DFT results

crystal  space group  case  functional  remark  result
AlP (110) covered by YTaO$_{4}$ (001)  -  -  r2SCAN+rVV10  -  W$_{sep}$ 1.29 J/m2; shortest nearest-neighbour distance across the interface 1.83 angstrom; interface dipole (ID) -1.28 eV
beta-GaSe  P63/mmc  -  HSE06 with spin–orbit coupling  -  undoped electrical conductivity over relaxation time along the a axis at 900 K 6.4e-05 ×10¹⁸ per Ω m s; undoped electrical conductivity over relaxation time along the c axis at 900 K 0.00012 ×10¹⁸ per Ω m s
LiZrCoPb  P4$_{2}$/mmc, no. 131  -  BEEF-vdW  -  magnetic moment 0.13 μB per atom
ordered CuAlTe$_{0.5}$Se$_{1.5}$  C2, no. 5  hole carriers  r2SCAN with spin–orbit coupling  -  Seebeck coefficient (1e+18 cm⁻³ doping, 300 K) 476 uV/K; Seebeck coefficient (1e+19 cm⁻³ doping, 300 K) 287 uV/K; Seebeck coefficient (1e+20 cm⁻³ doping, 300 K) 148 uV/K; Seebeck coefficient (1e+21 cm⁻³ doping, 300 K) 79 uV/K
W3Mo5  C2  -  PET-OMAD-S (machine-learned potential)  -  lowest zone-center optical phonon frequency (negative if imaginary) 131.6 1/cm
glassy SiC$_{0.562}$ (density 2.618 g/cm³)  -  -  r2SCAN+rVV10  a learned potential made the glass  harmonic heat capacity at 100 K 0.213 J/g·K; harmonic heat capacity at 150 K 0.388 J/g·K; harmonic heat capacity at 200 K 0.538 J/g·K; harmonic heat capacity at 250 K 0.657 J/g·K; harmonic heat capacity at 300 K 0.749 J/g·K; harmonic heat capacity at 400 K 0.873 J/g·K
ordered Mg$_{0.5}$Cd$_{0.5}$Te  Cm, no. 8  vacant Cd site (VCd), 2a site (0.75, 0, 0.25), most favorable growth conditions for the defect  r2SCAN+rVV10 with HSE06 band edges  -  formation energy at the VBM for charge state +3 1.75 eV; formation energy at the VBM for charge state +2 1.56 eV; formation energy at the VBM for charge state 0 2.44 eV; formation energy at the VBM for charge state -1 2.58 eV; formation energy at the VBM for charge state -2 3.76 eV
Sc$_{2}$AgAu$_{2}$Zn$_{3}$  P-4m2, no. 115  -  r²SCAN  -  product of resistivity and electron mean free path along the least favourable axis 13.5 ×10⁻¹⁶ Ω m²
RhIn$_{3}$  Cmcm, no. 63  -  r²SCAN  -  CIELAB lightness L* 79; colour parameter a* -1; b* -3; CIE 1976 a,b chroma 3
USn2S4  Pbam  -  r2SCAN+rVV10  -  ΔE$_{hull}$ 60 meV atom⁻¹; cohesive energy 4.61 eV/atom; calculated density 4.99 g/cc
V$_{4}$Rh$_{5}$In  P4/mmm, no. 123  -  r²SCAN  -  5p-projected electron count per In site in the occupied bands 2.2; occupied In 5p band center relative to the Fermi level -4.28 eV
CoGa$_{2}$F$_{9}$  C2/m, no. 12  -  r2SCAN+U shifted to the HSE06 gap  -  long-wavelength refractive index 1.47; electronic part of the relative permittivity (ε$_{el}$) 2.16; RI at 589 nm 1.49; long-wavelength birefringence 0.054; Δn at 589 nm 0.062; Abbe number (ν$_{d}$) 36